First-principles data

Task: estimate the r2SCAN result for Cu$_{8}$Si$_{3}$Ge (I4mm).
Answer: conventional cell volume 309.7 Å³, number of formula units Z 2 and volume per atom 12.90 Å³

Task: estimate the PBEsol+U result for stannite Cu$_{2}$CdGeSe$_{4}$ (I$\bar{4}$2m).
Answer: unit cell volume 362.8 Å³ and number of formula units Z 2

Task: estimate the r²SCAN+rVV10 result for KBr$_{2}$Cl (P4/mmm).
Answer: cell volume V 151.7 Å³ and number of formula units Z 1

Task: estimate the r2SCAN result for BaRh$_{2}$Sb$_{2}$ (I4/mmm).
Answer: unit-cell volume 249.8 Å³ and number of formula units Z 2

Task: estimate the MACE-MPA-0+D3(BJ) (machine-learned potential) result for wurtzite HgSe.
Answer: unit-cell volume 118.9 Å³ and number of formula units Z 2

Task: estimate the PBE result for HgZnSe$_{2}$ (P3m1).
Answer: unit cell volume 108.0 Å³ and number of formula units Z 1

Q: What does r²SCAN+U give for Cr1 Ni2 O6 Ru1 (R-3, No. 148)?
A: The unit cell volume (hexagonal axes) is 304.2 Å³, the number of atoms in the cell is 30 and the volume per atom is 10.14 Å³.

Task: estimate the r2SCAN result for NaNb$_{4}$O$_{10}$ (Cmmm).
Answer: conventional cell volume 392.1 Å³ and number of formula units Z 2

Task: estimate the revPBE result for HfTiS4 (P-4m2).
Answer: volume of the unit cell 119.1 Å³ and number of formula units Z 1

Q: What does r2SCAN give for Ba$_{2}$CeTiO$_{6}$ (C2/m)?
A: The volume of the conventional unit cell (20 atoms) is 297.8 Å³ and the volume per atom is 14.89 Å³.

Task: estimate the PBEsol result for Sr$_{4}$BiSbBr$_{2}$ (P2$_{1}$/m).
Answer: volume of the conventional unit cell 574.9 Å³ and number of formula units Z 2

Q: What does r2SCAN give for Ta$_{3}$WC$_{3}$ (R3m)?
A: The volume of the unit cell (hexagonal axes, Z = 3) is 252.2 Å³.

Task: estimate the r²SCAN+rVV10 result for K$_{4}$FeP$_{2}$S$_{8}$ (P$\bar{1}$).
Answer: cell volume (Z = 1) 379.8 Å³

Task: estimate the r2SCAN result for ordered Au$_{2}$As$_{2.5}$P$_{0.5}$ (Cm).
Answer: conventional cell volume 442.2 Å³, number of atoms in the cell 20 and volume per atom 22.11 Å³

Task: estimate the LDA result for Mg2ZrO4 (Fd-3m).
Answer: conventional cell volume 618.8 Å³, number of atoms in the cell 56 and volume per atom 11.05 Å³

Q: What does rMS-RPBEl give for AgAl$_{2}$S$_{4}$ (P$\bar{4}$2m)?
A: The cell volume V is 159.5 Å³ and the number of formula units Z is 1.

Task: estimate the GFN1-xTB (tight binding) result for Ge$_{13}$Si$_{3}$ (P3m1).
Answer: unit-cell volume 380.9 Å³ and number of formula units Z 1

Task: estimate the r2SCAN result for BaTa$_{2}$O$_{6}$ (P$\bar{3}$1m).
Answer: cell volume 140.9 Å³ and number of formula units Z 1

Task: estimate the r²SCAN+rVV10 result for ordered Cd$_{0.2}$Zn$_{0.8}$S (P3m1).
Answer: unit-cell volume 408.2 Å³ and number of atoms in the cell 20

Q: What does PBEsol+U give for Zn$_{2}$ScIn$_{3}$O$_{8}$ (R$\bar{3}$m)?
A: The unit cell volume (hexagonal axes, 42 atoms) is 510.7 Å³.

Q: What does r2SCAN give for rutile-type ZrO$_{2}$?
A: The cell volume (Z = 2) is 77.18 Å³.

Task: estimate the PBEsol result for Pb$_{4}$CdS$_{5}$ (R$\bar{3}$m).
Answer: unit cell volume (hexagonal axes) 732.3 Å³ and number of formula units Z 3

Q: What does r2SCAN give for ScHfGe (P4/nmm)?
A: The unit cell volume (6 atoms) is 122.8 Å³.

Task: estimate the r2SCAN result for MgZnFe4O8 (R3m).
Answer: cell volume (hexagonal axes, 42 atoms) 442.3 Å³

Task: estimate the r2SCAN result for kappa-Ga2O3 (Pna21).
Answer: unit cell volume 406.0 Å³ and number of atoms in the cell 40

Task: estimate the PBEsol result for Zr6Se3S (Amm2).
Answer: volume of the unit cell (20 atoms) 406.7 Å³

Q: What does r2SCAN give for Mo$_{3}$Si$_{4}$ (I4/mmm)?
A: The unit cell volume is 191.4 Å³, the number of atoms in the cell is 14 and the volume per atom is 13.67 Å³.

Q: What does r²SCAN+U give for Fe$_{2}$TiO$_{4}$ (C2/c)?
A: The volume of the conventional unit cell (Z = 4) is 313.6 Å³ and the volume per atom is 11.20 Å³.

Q: What does PBEsol give for In$_{3}$AlN$_{2}$AsP (P1)?
A: The cell volume V (16 atoms) is 340.8 Å³.

Q: What does rev-vdW-DF2 give for CuF (I4/mmm)?
A: The volume of the conventional unit cell (Z = 4) is 95.38 Å³ and the volume per atom is 11.92 Å³.

Q: What does PET-OMat-S (machine-learned potential) give for MnCoPt$_{6}$Ni (Fmm2)?
A: The conventional cell volume (36 atoms) is 507.3 Å³ and the volume per atom is 14.09 Å³.

Q: What does SevenNet-0 (machine-learned potential) give for InGaPAs (P3m1)?
A: The cell volume is 99.73 Å³ and the number of formula units Z is 1.